Calculated properties

Within DFT-PBE, YCo$_{2}$ (space group P6$_{3}$/mmc, #194) is found to have a conventional cell volume (Z = 4) of 186.0 Å³.
Within DFT (r2SCAN), LiYSn (space group Pnma, #62) is found to have a conventional cell volume of 278.6 Å³, a number of atoms in the cell of 12 and a volume per atom of 23.22 Å³.